Calculated properties

[SCAN+rVV10] OsHCl₆ (C2/m, No. 12), Mn substituting for Os, 1 in every 4 substituted: theoretical max. energy gap near E_F = 0.830 eV, theoretical energy gap between occupied and unoccupied states = 0.000 eV
[GW (G0W0@r²SCAN)] delafossite CuYO₂ (R3̄m, No. 166): theoretical max. energy gap near E_F = 3.655 eV, theoretical energy gap between occupied and unoccupied states = 3.655 eV [experimental value: CuYO2 (phase not stated): optical gap = 3.5 eV]
[DFT-HSE06] Mg₂CaAsSb (P3m1, No. 156), neutral Sb vacancy, periodic cell with 45 atoms: theoretical max. energy gap near E_F = 1.652 eV, theoretical energy gap between occupied and unoccupied states = 0.000 eV
[DFT-HSE06] SrY2Te4 (P2/m), neutral Sr vacancy, 28-atom cell: theoretical max. energy gap near E_F = 1.562 eV, theoretical energy gap between occupied and unoccupied states = 0.000 eV
[DFT-HSE06] Sn₂GeSi₃N₈ (R3m, No. 160), Bi substituting for Sn (4-fold site), 1 in every 4 substituted (remark: doubtful: the moment doesn't fit the electron count, so bands are partly filled on this k-mesh): theoretical max. energy gap near E_F = 0.405 eV, theoretical energy gap between occupied and unoccupied states = 0.000 eV, net spin magnetic moment per cell = 0.750 μB, maximum spin magnetic moment on a single atom = 0.243 μB
[HSE12] ScGeTaO6 (P42nm), Ti substituting for Sc, 1 in 4 (remark: doubtful): theoretical max. energy gap near E_F = 2.437 eV
[DFT-HSE06] SnSb₂Te₄ (R3̄m, No. 166): theoretical max. energy gap near E_F = 0.534 eV, theoretical energy gap between occupied and unoccupied states = 0.534 eV
[DFT-HSE06] Zn₂Cd₅S₆Se (R3m, No. 160), neutral S vacancy (site 3 of 6), periodic cell with 42 atoms: theoretical max. energy gap near E_F = 2.111 eV, theoretical energy gap between occupied and unoccupied states = 2.111 eV